Co2Si(100) [Pnma]/ZrO2(001) [P42/nmc] stack by r²SCAN+rVV10 with HSE06 band edges (remark: this method failed a lab check: a barrier's change between two metals on one substrate) → electron injection barrier 1.26 eV, hole injection barrier 4.44 eV
MnZr3Sc3As2 [P-62m, #189] by r²SCAN+SOC → Zr orbital moment for magnetization along the b axis -0.003 Bohr magnetons
NpBr2Cl3 [Imm2, #44] by r²SCAN+rVV10 → hole effective mass along b 4.8 m_0, m_h* (∥ a) 22 m_0
brownmillerite GaScSr2O5, Sr_Sc by r²SCAN with HSE06 band edges (remark: further charges may be stable) → emission FWHM at room temperature for electron capture in charge state 0 0.76 eV
TaBa2RbO5 [Immm, #71] by r²SCAN → lowest zone-centre optic mode frequency (negative when imaginary) 57.13 cm-1, one-third of the trace of the high-frequency dielectric tensor 3.858, directionally averaged long-wavelength refractive index 1.964
TiCoNi2Sb4 [P3m1] by r²SCAN+rVV10 (remark: the magnetic order is undecided) → largest site-resolved magnetic moment 0.83 Bohr magnetons, saturation magnetisation μ_0M_s 0.07 T, abs((N_↑ − N_↓)/(N_↑ + N_↓)) at E_F 6 %, magnetic energy difference ΔE = E_other − E_FM (lowest-energy other order) 0.0 meV per magnetic atom
AcCd2BiO6 [R3], R3 order with 71% unlike pairs by MACE-MPA-0 (machine-learned potential) → volume 15.9 Å³/atom
Ni7Ge [P-6m2, #187] by r²SCAN → optical absorption per unit volume of a small spherical particle in water between 400 and 700 nm 16 μm²/μm³, optical absorption per unit volume of a small spherical particle in water between 700 and 1350 nm 3.9 μm²/μm³
ordered SbGaS2.5Se0.5 [C2, #5] by WC (remark: doubtful: it includes the strain energy of another functional's geometry) → heat of formation -0.35 eV atom⁻¹
C13H14BrNO3 [C2, #5] by r²SCAN+rVV10 → ΔE_hull 235 meV per atom, atomization energy per atom 4.84 eV atom⁻¹, ρ 1.69 g/cm3
OsNiCa2O6 [P21/c, #14] by r²SCAN+U → abs(C_Q) for Ni 4.95 MHz, highest Ni NQR frequency 2.64 MHz
K2NaPuBr6 [P21/c] by HSE06 → calculated band-gap energy 3.51 eV